compound & space group & method & result \\
\hline
MnPa6Br15 & Im-3m & r2SCAN+U+rVV10 & closest Mn–Pa contact distance 2.66 Å; closest Pa–Br contact distance 2.88 Å \\
SrBeAsH & P3m1 & r²SCAN & closest Be–H contact distance 1.46 Å; closest Be–As contact distance 2.36 Å; closest Sr–H contact distance 2.38 Å \\
K2HBr & Pnma & r2SCAN+rVV10 & closest K–H contact distance 2.69 Å; closest K–Br contact distance 3.28 Å \\
Ag5ScF8 & C2 & r²SCAN & closest Sc–F contact distance 2.01 Å; closest Ag–F contact distance 2.28 Å \\